- RhPdIn2 (Pm-3m): r²SCAN enthalpy of formation -0.52 eV atom⁻¹
- HfSi2(021)/PrPt2(110) interface: r²SCAN+rVV10 work of separation per unit area 3.35 J/m^2, shortest film–substrate distance 2.32 Å, Φ(HfSi2) − Φ(PrPt2) 1.34 eV
- W3B5 (P-62m): r²SCAN ρ 13.49 g/cc, energy of cohesion 7.12 eV atom⁻¹, DOS at the Fermi level 0.305 per eV per atom
- Hf6MnZn5 (Immm): r²SCAN average interband ε₂ between 800 and 2500 nm 28
- In4GaAs3Sb2 (R3m), +1.5% biaxial strain in the (11-20) plane, other dimensions held: SOGGA minimum optical phonon frequency ω_min at the Γ point (imaginary modes negative) 26.65 cm-1
- C14H17NO3 (P-1): r²SCAN + SOC spin-orbit-induced spin splitting in the valence band 0.00 meV, k-linear spin-splitting coefficient of the valence band 0.00 eV Å, spin splitting Δ_CB 0.00 meV, linear spin-splitting coefficient of the conduction band 0.00 eV Å
- CoAsTe (P213): r²SCAN formation energy relative to the convex hull 33 meV/atom, energy of cohesion 3.48 eV atom⁻¹, ρ 8.08 g/cc, DFT+SOC formation energy -0.184 eV atom⁻¹
- Co4SbTe3 (P6_3/mmc), no spin: r²SCAN B_0 127 GPa